First-principles data

| Crystal | Space group | System | Theory | Result |
|---|---|---|---|---|
| Sc5Ga3 | C2/m | (010) facet, Sc2Ga2 termination above 2 Sc | DFT (r2SCAN) | workfunction 3.62 eV |
| Li4MnNiGe2S8 | Amm2 | - | DFT (PBEsol) | formation energy -0.74 eV/atom |